Compound  Symmetry  Theory  Result
PdPtAuSn  F-43m  r2SCAN  density of states at the Fermi level with spin-orbit coupling 0.38 per eV per atom
rhombohedral Tl<sub>4</sub>Ce<sub>3</sub>MnS<sub>8</sub>  R-3m  r²SCAN+rVV10  density of states at the Fermi level with spin-orbit coupling 0.86 per eV per atom
orthorhombic FeIr<sub>3</sub>  Pmmm  r2SCAN  density of states at the Fermi level with spin-orbit coupling 0.88 per eV per atom; spin-orbit-corrected cohesive energy E<sub>coh</sub> 6.01 eV/atom
monoclinic Zr<sub>8</sub>Bi<sub>2</sub>S  C2/m  r2SCAN  density of states at the Fermi level with spin-orbit coupling 0.64 per eV per atom
tetragonal Nb<sub>2</sub>FeAu  P4/mmm  r2SCAN  density of states at the Fermi level with spin-orbit coupling 0.82 per eV per atom
monoclinic Sc<sub>6</sub>SiP<sub>2</sub>Te<sub>3</sub>  C2/m  r2SCAN  density of states at the Fermi level with spin-orbit coupling 0.38 per eV per atom
triclinic RbAu<sub>2</sub>F<sub>8</sub>  P-1  r2SCAN  density of states at the Fermi level with spin-orbit coupling 0.35 per eV per atom
tetragonal Ba<sub>2</sub>Pt<sub>4</sub>In<sub>3</sub>Ge  P-4m2  r2SCAN  density of states at the Fermi level with spin-orbit coupling 0.50 per eV per atom
tetragonal YHfRu<sub>2</sub>  P4/mmm  r2SCAN  density of states at the Fermi level with spin-orbit coupling 0.39 per eV per atom; spin-orbit-corrected cohesive energy E<sub>coh</sub> 6.18 eV/atom
trigonal La<sub>2</sub>PdPt<sub>3</sub>Al<sub>2</sub>  P3m1  r2SCAN  density of states at the Fermi level with spin-orbit coupling 0.46 per eV per atom
hexagonal Sc<sub>3</sub>NiGa<sub>3</sub>Sn<sub>2</sub>  P-62m  r2SCAN  density of states at the Fermi level with spin-orbit coupling 0.59 per eV per atom
AgIn3Sb2Te2  P-4m2  r²SCAN+rVV10  density of states at the Fermi level with spin-orbit coupling 0.006 per eV per atom